DFT results

Within r2SCAN, InPt3Si4Sr2 (P-4m2) is found to have a width of the hyperbolic frequency range of 0.00 eV and a mean imaginary part of the interband dielectric function from 800 to 2500 nm of 26.
NiSiV(112) (Pnma) was studied in r2SCAN, where its electron work function equals 4.7 eV.
LiSSeTl (I212121) was studied in TASK, where its orientationally averaged effective hole mass (harmonic average) equals 0.623 m_0.
CsSO3F (P21/c) was studied in r2SCAN, where its principal component of the electric field gradient at the cesium site equals 1.62 ×10²¹ V/m², its asymmetry parameter of the electric field gradient at Cs equals 0.78, its unsigned quadrupole coupling constant (QCC) of Cs equals 0.134 MHz, its max. NQR freq. (Cs) equals 0.027 MHz, its principal component of the electric field gradient at the sulfur site equals 10.2 ×10²¹ V/m² and its asymmetry parameter of the electric field gradient at S equals 0.03.